Simulation summary

Task: estimate the DFT (r2SCAN) result for tetragonal CsNaBaH4 (cesium sodium barium hydride) (space group I4mm).
Answer: volume per atom 20.1 Å^3/atom

As measured, BaSiF6 (R-3m) has a density of 4.29 g/cm³ (294 K).
Task: estimate the r²SCAN+rVV10 result for rhombohedral BaSiF6 (barium hexafluorosilicate) (space group R-3m).
Answer: crystal density 4.53 g/cm^3, ΔE vs. competing phases -183 meV per atom and crystal binding energy relative to isolated atoms 5.44 eV per atom

Task: estimate the hybrid DFT (HSE06) result for tetragonal RbAg2PS4 (space group I-42m).
Answer: calculated E_g^dir 2.77 eV

Q: What does DFT (PBE) give for PbSi3CGe3 (space group R3m) (at 1.5 GPa)?
A: The electronic density of states near the Fermi level (within about 0.2 eV) is 0.275 states/eV per atom.

Q: What does HSE (33% exact exchange) defect energies in mass action give for ZnSe:Li (N_Li = 10^17.7 cm⁻³, T_growth = 1000 °C, anion share = 0.95)?
A: The common logarithm of the number of holes per cubic centimeter is 17.49 and the log10 of the compensating charge density in e/cm³ is 16.24.

Task: estimate the DFT (r2SCAN) result for monoclinic Ag2(HF2)F5 (space group C2).
Answer: crystal density 4.30 g/cm^3, ΔE vs. competing phases 49 meV per atom and crystal binding energy relative to isolated atoms 2.63 eV per atom

Task: estimate the DFT (PBE) result for orthorhombic Ca2MnO3Br (space group Cmcm).
Answer: crystal density 4.01 g/cm^3, ΔE vs. competing phases -27 meV per atom and crystal binding energy relative to isolated atoms 5.00 eV per atom

Q: What does DFT (r2SCAN) give for the He interstitial in orthorhombic Zr3AlN (zirconium aluminum nitride) (space group Cmcm)?
A: The binding energy of a single interstitial He atom is -2.63 eV, the change in cell volume induced by one extra helium atom is 4.1 Å^3 and the change in total cell magnetisation on addition of one helium atom is 0.00 μB.